DFT results

Compound, Space group, System, Theory, Result
MgFeF6, No. 2, -, r2SCAN+U and HSE06, electronic permittivity 2.57; ionic permittivity 3.81; refractive index 1.60; birefringence 0.095; reflectance below the gap 0.054; electronic polarisability 7.87 Å³ per formula unit
PrBi2O4Cl, No. 123, for T = 300 K, r2SCAN meta-GGA, frequency below which heat is carried in 100 nm grains (50%) 70 cm-1; frequency below which heat is carried in 100 nm grains (90%) 320 cm-1
Ba3GaSb3, No. 62, -, r2SCAN+rVV10, mean Bader charge (Ba) 1.32 e; mean Bader charge (Ga) 0.15 e; mean Bader charge (Sb) -1.37 e
LaYNi2Si4, No. 38, -, r2SCAN meta-GGA, mean interband ε2 from 800 to 2500 nm 21
AgGaTeSe, No. 24, -, r2SCAN+rVV10, volume 27.2 Å³/atom
BaPdLi2, No. 166, at the lattice parameters of BaPdAg2, PET-MAD-S 1.6 (machine-learned potential), lowest optical phonon at the zone centre (negative if imaginary) 12.26 cm⁻¹
"cubic cobalt(II,III) oxide", -, -, r2SCAN+U, mean Bader basin volume (Co) 8.3 Å³; mean Bader basin volume (O) 10.3 Å³
dysprosium oxysulfate, No. 15, -, r2SCAN meta-GGA, elastic constant (C44) 85.1 GPa; elastic constant (C55) 48.3 GPa; elastic constant (C66) 45.1 GPa; elastic constant (C15) -12.5 GPa; elastic constant (C25) 14.0 GPa; elastic constant (C35) 4.9 GPa